DFT results

AlAs0.8125P0.1875/Al0.9375Ga0.0625As0.5625P0.4375 heterojunction, strained to GaAs (110)
functional: HSE06 with spin–orbit coupling
conduction band lineup (Al0.9375Ga0.0625As0.5625P0.4375 measured from AlAs0.8125P0.1875): -0.041 eV
valence band lineup (AlAs0.8125P0.1875 measured from Al0.9375Ga0.0625As0.5625P0.4375): 0.045 eV
theoretical band gap of AlAs0.8125P0.1875: 1.986 eV
theoretical band gap of Al0.9375Ga0.0625As0.5625P0.4375: 1.991 eV

Al0.5625Ga0.4375As/In0.1875Al0.8125As0.875P0.125 heterojunction, strained to AlAs (001)
functional: HSE06 with spin–orbit coupling
conduction band lineup (In0.1875Al0.8125As0.875P0.125 measured from Al0.5625Ga0.4375As): -0.188 eV
valence band lineup (Al0.5625Ga0.4375As measured from In0.1875Al0.8125As0.875P0.125): 0.151 eV
theoretical band gap of Al0.5625Ga0.4375As: 1.948 eV
theoretical band gap of In0.1875Al0.8125As0.875P0.125: 1.911 eV

GaAs0.625Sb0.375/InAs0.4375P0.5625 on InP(001)
functional: HSE06 with spin–orbit coupling
conduction band lineup (InAs0.4375P0.5625 measured from GaAs0.625Sb0.375): -0.246 eV
valence band lineup (GaAs0.625Sb0.375 measured from InAs0.4375P0.5625): 0.506 eV
theoretical band gap of GaAs0.625Sb0.375: 0.637 eV
theoretical band gap of InAs0.4375P0.5625: 0.896 eV

In0.0625Al0.9375As/In0.125Al0.0625Ga0.8125As0.625P0.375 heterojunction, strained to Al0.625Ga0.375As (001)
functional: HSE06 with spin–orbit coupling
conduction band lineup (In0.125Al0.0625Ga0.8125As0.625P0.375 measured from In0.0625Al0.9375As): -0.0420 eV
valence band lineup (In0.0625Al0.9375As measured from In0.125Al0.0625Ga0.8125As0.625P0.375): -0.349 eV
theoretical band gap of In0.0625Al0.9375As: 1.94 eV
theoretical band gap of In0.125Al0.0625Ga0.8125As0.625P0.375: 1.55 eV

β-Ga2O3/β-Al0.75In0.25GaO3 heterojunction, strained to β-AlGaO3 (001)
functional: a dielectric-dependent hybrid with spin–orbit coupling
conduction band lineup (β-Al0.75In0.25GaO3 measured from β-Ga2O3): 0.404 eV
theoretical band gap of β-Ga2O3: 5.256 eV
theoretical band gap of β-Al0.75In0.25GaO3: 5.632 eV

In0.8125Al0.1875P/GaAs heterojunction, strained to GaAs (001)
functional: HSE06 with spin–orbit coupling
conduction band lineup (GaAs measured from In0.8125Al0.1875P): -0.103 eV
valence band lineup (In0.8125Al0.1875P measured from GaAs): -0.467 eV
theoretical band gap of In0.8125Al0.1875P: 1.874 eV
theoretical band gap of GaAs: 1.304 eV

In0.0625Ga0.9375As/AlAs heterojunction, strained to GaAs (001)
functional: HSE06 with spin–orbit coupling
conduction band lineup (AlAs measured from In0.0625Ga0.9375As): 0.169 eV
valence band lineup (In0.0625Ga0.9375As measured from AlAs): 0.611 eV
theoretical band gap of In0.0625Ga0.9375As: 1.19 eV
theoretical band gap of AlAs: 1.97 eV

In0.1875Ga0.8125Sb/In0.25Al0.75As0.1875Sb0.8125 heterojunction, strained to InAs (001)
functional: HSE06 with spin–orbit coupling
conduction band lineup (In0.25Al0.75As0.1875Sb0.8125 measured from In0.1875Ga0.8125Sb): 0.496 eV
valence band lineup (In0.1875Ga0.8125Sb measured from In0.25Al0.75As0.1875Sb0.8125): 0.445 eV
theoretical band gap of In0.1875Ga0.8125Sb: 0.439 eV
theoretical band gap of In0.25Al0.75As0.1875Sb0.8125: 1.38 eV

Al0.375Ga0.625P0.5Sb0.5/In0.0625Al0.75Ga0.1875As0.5P0.5 heterojunction, strained to GaAs (110)
functional: HSE06 with spin–orbit coupling
conduction band lineup (In0.0625Al0.75Ga0.1875As0.5P0.5 measured from Al0.375Ga0.625P0.5Sb0.5): 0.079 eV
valence band lineup (Al0.375Ga0.625P0.5Sb0.5 measured from In0.0625Al0.75Ga0.1875As0.5P0.5): 0.847 eV
theoretical band gap of Al0.375Ga0.625P0.5Sb0.5: 1.083 eV
theoretical band gap of In0.0625Al0.75Ga0.1875As0.5P0.5: 2.008 eV

AlAs0.8125P0.1875/Ge on Ge(110)
functional: HSE06 with spin–orbit coupling
remark: this method failed a lab check: barrier for electrons
conduction band lineup (Ge measured from AlAs0.8125P0.1875): 0.068 eV

AlAs0.375P0.625/AlP heterojunction, strained to GaAs (001)
functional: HSE06 with spin–orbit coupling
conduction band lineup (AlP measured from AlAs0.375P0.625): -0.159 eV
valence band lineup (AlAs0.375P0.625 measured from AlP): 0.149 eV
theoretical band gap of AlAs0.375P0.625: 1.895 eV
theoretical band gap of AlP: 1.886 eV

Ca0.5Pb0.5HfO3/PbHf0.25Ti0.75O3 heterojunction, strained to KNbO3 (001)
functional: a dielectric-dependent hybrid with spin–orbit coupling
remark: this method failed a lab check: barrier for electrons
conduction band lineup (PbHf0.25Ti0.75O3 measured from Ca0.5Pb0.5HfO3): -1.906 eV

KTaO3/Sr0.5Pb0.5SnO3 on SrSnO3(001)
functional: a dielectric-dependent hybrid with spin–orbit coupling
remark: this method failed a lab check: barrier for electrons
conduction band lineup (Sr0.5Pb0.5SnO3 measured from KTaO3): 0.202 eV

La0.5Y0.5ScO3/NaTa0.75Nb0.25O3 heterojunction, strained to SrTiO3 (001)
functional: a dielectric-dependent hybrid with spin–orbit coupling
remark: this method failed a lab check: barrier for electrons
conduction band lineup (NaTa0.75Nb0.25O3 measured from La0.5Y0.5ScO3): -2.74 eV

Sr0.5Pb0.5TiO3/Ba0.5Pb0.5TiO3 heterojunction, strained to Ba0.5Pb0.5TiO3 (001)
functional: a dielectric-dependent hybrid with spin–orbit coupling
remark: this method failed a lab check: barrier for electrons
conduction band lineup (Ba0.5Pb0.5TiO3 measured from Sr0.5Pb0.5TiO3): -0.182 eV

Ge/Si0.15625Ge0.84375 heterojunction, strained to Si0.5Ge0.5 (001)
functional: HSE06 with spin–orbit coupling
conduction band lineup (Si0.15625Ge0.84375 measured from Ge): -0.0505 eV
valence band lineup (Ge measured from Si0.15625Ge0.84375): 0.164 eV
theoretical band gap of Ge: 0.681 eV
theoretical band gap of Si0.15625Ge0.84375: 0.794 eV